Calculations on triclinic C8H12N2O5 (#2) with r2SCAN+rVV10 yield a conventional cell volume (Z = 2) of 463.3 Å³ and a volume per atom of 8.580 Å³.

Calculations on trigonal SnSiSSe3 (#156) with r2SCAN+D3(BJ) yield a volume of the conventional unit cell of 138.3 Å³ and a number of formula units Z of 1.

Calculations on trigonal BaGaSnH (#156) with GGA-PBEsol yield a unit cell volume of 92.49 Å³ and a number of formula units Z of 1.

Calculations on orthorhombic Li3Lu2ScPt3Ge3 (#44) with HSE06 hybrid DFT yield a volume of the unit cell (24 atoms) of 385.8 Å³.

Calculations on orthorhombic Sr2Si5N8 (#31) with r2SCAN+D3 yield a volume of the conventional unit cell of 360.3 Å³ and a number of atoms in the cell of 30.

Calculations on tetragonal Ba8Sr8Ti15SiO48 (#107) with r2SCANh yield a volume of the unit cell of 1954 Å³ and a number of atoms in the cell of 160.

Calculations on orthorhombic Ti2TaRu3 (#65) with r2SCAN meta-GGA yield a unit cell volume of 178.9 Å³ and a number of atoms in the cell of 12.

With r2SCAN meta-GGA, we obtain for orthorhombic terbium(III) selenide (#62) a volume of the conventional unit cell (20 atoms) of 494.6 Å³.

With r2SCAN meta-GGA, we obtain for tetragonal MnNi2 (#141) a unit cell volume of 276.2 Å³ and a number of atoms in the cell of 24.

With MACE-MPA-0 (machine-learned potential), we obtain for monoclinic CaGe4O9 (#5) a volume of the conventional unit cell (Z = 2) of 352.4 Å³.

With PBE+D4, we obtain for rock-salt sodium bromide (#225) a conventional cell volume of 215.0 Å³ and a number of atoms in the cell of 8.

With r2SCAN meta-GGA, we obtain for tetragonal Ra2SH2 (#139) a cell volume of 252.1 Å³ and a number of atoms in the cell of 10.

With SevenNet-l3i5+D3(BJ) (machine-learned potential), we obtain for monoclinic Sc4GeO8 (#12) a unit cell volume of 313.3 Å³, a number of atoms in the cell of 26 and a volume per atom of 12.05 Å³.

Calculations on Hf3Mo4S14 (P312) with r2SCAN+rVV10 yield a unit cell volume of 437.4 Å³ and a number of atoms in the cell of 21.

Calculations on rhombohedral zinc telluride (#166) with DFT-LDA yield a volume of the conventional unit cell (hexagonal axes, 12 atoms) of 309.3 Å³.

With r2SCAN meta-GGA, we obtain for tetragonal Ni9Ge (#123) a unit cell volume (Z = 2) of 214.8 Å³.

Calculations on CO2 (P42/mnm) with MACE-MPA-0 (machine-learned potential) yield a cell volume (6 atoms) of 55.62 Å³.

Calculations on Tl5V3O12 (C2/c) with r2SCAN+U yield a unit-cell volume of 1273 Å³ and a number of formula units Z of 4.

With GGA-PBE, we obtain for cubic NaNdZr2O6 (#225) a unit cell volume of 566.7 Å³ and a number of formula units Z of 4.

With DFT-LDA, we obtain for cubic TaAg (#221) a conventional cell volume (2 atoms) of 33.56 Å³ and a volume per atom of 16.78 Å³.

With MACE-MPA-0 (machine-learned potential), we obtain for monoclinic InGaScAlO6 (#8) a volume of the conventional unit cell (Z = 2) of 243.4 Å³.

With r2SCAN+U, we obtain for ZnCrF5 (C2/c) a unit-cell volume of 339.6 Å³ and a number of formula units Z of 4.

Calculations on hexagonal yttrium monotelluride (#194) with r2SCAN+rVV10 yield a cell volume (Z = 4) of 232.1 Å³.

Calculations on trigonal KAlBiH (#156) with GGA-PBEsol yield a cell volume V of 103.2 Å³, a number of atoms in the cell of 4 and a volume per atom of 25.80 Å³.

With r2SCAN meta-GGA, we obtain for CaZnSi3 (I4mm) a unit cell volume of 183.1 Å³ and a number of atoms in the cell of 10.

Calculations on monoclinic Sr2PdPtAs2 (#7) with GGA-PBEsol yield a unit-cell volume of 272.1 Å³ and a number of formula units Z of 2.

With GAM, we obtain for triclinic MgZrZnSn (#2) a volume of the conventional unit cell of 79.45 Å³ and a number of atoms in the cell of 4.

With r2SCAN+rVV10, we obtain for orthorhombic ordered Mg0.25Zn0.75Se (#31) a unit cell volume (16 atoms) of 373.4 Å³.

With r2SCAN+rVV10, we obtain for Zr3Ru4Bi (P4/mmm) a unit cell volume of 139.0 Å³ and a number of formula units Z of 1.

With r2SCAN+rVV10, we obtain for Cs6BSb3 (P21/m) a volume of the conventional unit cell of 805.6 Å³ and a number of formula units Z of 2.

With r2SCAN meta-GGA, we obtain for Ca4InSi (C2/c) a unit cell volume (Z = 4) of 743.0 Å³ and a volume per atom of 30.96 Å³.

Calculations on BiTe (P-3m1) with rev-vdW-DF2 yield a volume of the conventional unit cell (12 atoms) of 418.7 Å³.